ordered InSb0.5As0.5 in P-4m2, No. 115
functional: r2SCAN+rVV10
share of the equilibrium shape on {001}: 1 %

SrCa3N2I2 in P3m1
functional: r²SCAN
distance to the next valence band: 0.00 eV

PuHgLiO5 in C2/c, No. 15
functional: r²SCAN
distance to the next valence band of its spin: 0.02 eV

Ag2Rb3F6 in I4/mmm, No. 139
functional: r²SCAN
field gradient Vzz (Ag): -5.29 ×10²¹ V/m²
field gradient's asymmetry (Ag): 0.00

Fm-3m NbN(100) on Pnma Ni2Ge(001)
functional: r2SCAN+rVV10
work of separation: 2.78 J/m²
shortest distance across: 1.91 Å
contact potential: -1.66 eV

BaAu3As3 in Pm-3n
functional: r2SCAN+rVV10
states at the Fermi level per eV per atom of its element (Ba 5d): 0.13
states at the Fermi level per eV per atom of its element (Au 5d): 0.14
states at the Fermi level per eV per atom of its element (As 4s): 0.023
states at the Fermi level per eV per atom of its element (As 4p): 0.47

BaCaGa3 in Cmcm
functional: r²SCAN
remark: metallic, and in good metals electrons carry most of the heat
bulk over shear modulus: 1.57
longitudinal sound speed: 4.06 km/s
transverse sound speed: 2.38 km/s
mean sound speed: 2.64 km/s
Debye temperature: 259 K
minimum lattice thermal conductivity: 0.53 W/(m K)

Ga3Rh2Ru(10-10) surface in P-3m1, No. 164, 7.3 Å film
functional: HSE
density of states within about 0.2 eV of the Fermi level: 0.389 states/eV per atom

Sc3Sb2 in Pnma, No. 62
functional: r²SCAN
states at the Fermi level per eV per atom of its element (Sc 3d): 0.97
states at the Fermi level per eV per atom of its element (Sb 5s): 0.005
states at the Fermi level per eV per atom of its element (Sb 5p): 0.077

GdS2H in P21/m, No. 11
functional: r²SCAN
distance to the next valence band of its spin: 0.09 eV

Pu2InKCl8 in P2/m, No. 10
functional: r2SCAN+rVV10
site moments (Pu): 4.79 μB

SrAl2Si2O8 (strontium aluminosilicate) in P-3c1, No. 165, p-type carriers
functional: HSE06 + spin-orbit coupling
Seebeck coefficient at 300 K (doping 1e+18 per cm³): 679 μV/K
Seebeck coefficient at 300 K (doping 1e+19 per cm³): 481 μV/K
Seebeck coefficient at 300 K (doping 1e+20 per cm³): 285 μV/K
Seebeck coefficient at 300 K (doping 1e+21 per cm³): 103 μV/K

SnCuTm in P63/mmc, No. 194
functional: r2SCAN + spin-orbit coupling
remark: The undoped crystal's own electrons and holes change the coefficient by 10 μV/K or more up to 10²¹ per cm³ at 300 K, up to 10²¹ at 600 K and up to 10²¹ at 900 K, and the second set's often at heavier doping and lower temperature too. Those values, of which some even have their sign reversed, hang on the overlap, and on giving electrons and holes the same relaxation time. r2SCAN can close a real gap. In the DFT code and without spin-orbit coupling, HSE06 gives these bands no gap
undoped conductivity over relaxation time (a, 300 K): 300 ×10¹⁸ per Ω m s
undoped conductivity over relaxation time (a, 600 K): 300 ×10¹⁸ per Ω m s
undoped conductivity over relaxation time (a, 900 K): 300 ×10¹⁸ per Ω m s
undoped conductivity over relaxation time (c, 300 K): 120 ×10¹⁸ per Ω m s
undoped conductivity over relaxation time (c, 600 K): 120 ×10¹⁸ per Ω m s
undoped conductivity over relaxation time (c, 900 K): 130 ×10¹⁸ per Ω m s

MgAg2In in Fm-3m
functional: r²SCAN
density: 7.87 g/cm³
energy above competing phases: -9 meV/atom
cohesive energy: 2.62 eV/atom
states at Fermi level: 0.20 per eV per atom

CrMn3S8 in R-3m, No. 166
functional: r2SCAN+rVV10
formation energy: -0.8 eV/atom

InCl2 (indium(II) chloride) in Pnna, No. 52
functional: r2SCAN+rVV10
highest phonon frequency: 347 cm-1
highest longitudinal phonon frequency at gamma: 347 cm-1
mean phonon frequency: 126 cm-1
Debye temperature of the mean phonon frequency: 243 K
widest phonon gap: 163 cm-1
zero point energy: 23.5 meV/atom